DFT results

Q: What does r²SCAN give for monoclinic Ba5In (space group C2/m, #12)?
A: The heat of formation is -0.21 eV per atom.